First-principles data

We ran r²SCAN on tetragonal PdS (121) (S-terminated, with S and Pd beneath) and found that its outer atoms move out from slab middle (S) is -0.09 Å. When the (001) surface of BaPtGa2 [Cmcm] (ending in Ga over BaPt) is calculated with r²SCAN, the outer atoms move out from slab middle (Ga) is -0.30 Å. When the (100) surface of Sr2MnMoO6 [I4/m] (ending in half a plane of O over half a plane of O and Sr2MnMoO2) is calculated with r2SCAN+U, the outer atoms move out from slab middle (O) is -0.22 Å. When Dy2Ni2Al (001) [Immm] (Dy-terminated, with Ni2Al beneath) is calculated with r²SCAN, the outer atoms move out from slab middle (Dy) is -0.17 Å. When TbWC2 (001) [Pnma] (C-terminated, with W beneath) is calculated with r²SCAN, the outer atoms move out from slab middle (C) is -0.24 Å. When double perovskite La2MgPtO6 (111) (O-terminated, with 3 O beneath) is calculated with r²SCAN, the outer atoms move out from slab middle (O) is -0.19 Å. When BaS2O7 (001) [P-1] (terminated by a half-occupied layer of Ba, with 3 O beneath) is calculated with r²SCAN, the outer atoms move out from slab middle (Ba) is -0.92 Å. When the (011) surface of Ge(TeO3)2 [P21/c] (ending in O over Te and O) is calculated with r²SCAN, the outer atoms move out from slab middle (O) is -1.74 Å. We ran r²SCAN on double perovskite La2MgIrO6 (11-3) (O-terminated, with 3 O beneath) and found that its outer atoms move out from slab middle (O) is -0.35 Å. When Sr3Zn4Ge4 (100) [Immm] (Sr3Zn4Ge4-terminated, with Sr3Zn4Ge4 beneath) is calculated with r²SCAN, the outer atoms move out from slab middle (Zn) is 0.01 Å. We ran r²SCAN on BaAl4O7 (110) [C2/c] (AlO-terminated, with O beneath) and found that its outer atoms move out from slab middle (O) is 0.04 Å and its outer atoms move out from slab middle (Al) is -0.49 Å. When Mg2VO4 (110) [I41/amd] (terminated by a half-occupied layer of Mg2O4, with V beneath) is calculated with r2SCAN+U, the outer atoms move out from slab middle (O) is 0.21 Å and the outer atoms move out from slab middle (Mg) is -0.54 Å. We ran r²SCAN on Li2PtIn (110) [F-43m] (Li2PtIn-terminated, with Li2PtIn beneath) and found that its outer atoms move out from slab middle (Pt) is -0.28 Å and its outer atoms move out from slab middle (In) is 0.12 Å. We ran r²SCAN on the (001) surface of Mg3Ta2O8 [C2/c] (ending in Mg over O) and found that its outer atoms move out from slab middle (Mg) is -1.03 Å. We ran r2SCAN+rVV10 on C16H6O8Zn2 (10-1) [C2/c] (O-terminated, with CO and H beneath) and found that its outer atoms move out from slab middle (O) is -0.28 Å. We ran r²SCAN on LaNi2AsN (112) [Cmcm] (Ni-terminated, with As beneath) and found that its outer atoms move out from slab middle (Ni) is -0.41 Å. When Fe2InO4 (30-1) [P2/c] (terminated by O (out of InO2), with Fe, O (out of InO2), Fe, O, InO (out of InO2), O, Fe, O, InO (out of InO2) and O beneath) is calculated with r²SCAN, the outer atoms move out from slab middle (O) is -0.17 Å. When PtPS4 (01-1) [P-1] (S-terminated, with S and 2 S beneath) is calculated with r2SCAN+rVV10, the outer atoms move out from slab middle (S) is -0.02 Å. We ran r²SCAN on Ru (10-11) [P63/mmc] (terminated by a half-occupied layer of Ru, with Ru and Ru beneath) and found that its outer atoms move out from slab middle (Ru) is -0.19 Å. When the (010) surface of Ca2ZrSi4O12 [P21/m] (ending in half a plane of CaZr over 2 O) is calculated with r²SCAN, the outer atoms move out from slab middle (Ca) is -1.51 Å and the outer atoms move out from slab middle (Zr) is -0.69 Å. When SmRhIn (10-10) [P-62m] (Sm-terminated, with Rh beneath) is calculated with r²SCAN, the outer atoms move out from slab middle (Sm) is -0.22 Å. When V3S (110) [P42/nbc] (V-terminated, with 2 V beneath) is calculated with r²SCAN, the outer atoms move out from slab middle (V) is -0.34 Å. When the (010) surface of Y2SiO4S [Pbcm] (ending in Y over 2 O) is calculated with r²SCAN, the outer atoms move out from slab middle (Y) is -0.54 Å. When the (100) surface of YMnGe [Pnma] (ending in Y over Mn) is calculated with r²SCAN, the outer atoms move out from slab middle (Y) is -0.16 Å. When CaPt3Ga2 (10-10) [P6/mmm] (terminated by a half-occupied layer of CaPt, with Ga beneath) is calculated with r²SCAN, the outer atoms move out from slab middle (Ca) is -0.42 Å and the outer atoms move out from slab middle (Pt) is -0.11 Å. We ran r2SCAN+rVV10 on TcSbO2F8 (10-1) [P21/c] (terminated by O (out of OF2), with O, F (out of OF2), Tc (out of TcF), 2 F, F, 2 F, F (out of TcF), OF (out of OF2), Sb, O, Sb, 2 F (out of OF2) and TcF beneath) and found that its outer atoms move out from slab middle (O) is -0.10 Å. We ran r²SCAN on Ba3Ru2IrO9 (01-12) [R-3m] (terminated by a half-occupied layer of O, with BaO beneath) and found that its outer atoms move out from slab middle (O) is -0.22 Å. We ran r2SCAN+rVV10 on rock-salt HgTe (210) (HgTe-terminated, with HgTe beneath) and found that its outer atoms move out from slab middle (Te) is 0.06 Å and its outer atoms move out from slab middle (Hg) is -0.24 Å. We ran r²SCAN on MnSe (11-20) [P63mc] (MnSe-terminated, with MnSe beneath) and found that its outer atoms move out from slab middle (Mn) is -0.59 Å and its outer atoms move out from slab middle (Se) is 0.14 Å. When LiBa3Ru2O9 (010) [Cmcm] (Ba-terminated, with a half-occupied layer of Li2O2 and 4 O beneath) is calculated with r²SCAN, the outer atoms move out from slab middle (Ba) is -0.23 Å. We ran r²SCAN on NaSr3NbO6 (01-12) [R-3c] (terminated by a half-occupied layer of NaSr, with O beneath) and found that its outer atoms move out from slab middle (Na) is 0.02 Å and its outer atoms move out from slab middle (Sr) is -0.32 Å. When Rb3AsO4 (100) [Pnma] (O-terminated, with 2 Rb beneath) is calculated with r²SCAN, the outer atoms move out from slab middle (O) is -0.14 Å.